Simulation summary

IrPdPt (No. 156); r2SCAN; ε2^inter(3 eV) 12; ε2^inter(5 eV) 4.7
SrCaAu6 (Pm-3); r2SCAN; ε2^inter(3 eV) 13; ε2^inter(5 eV) 4.8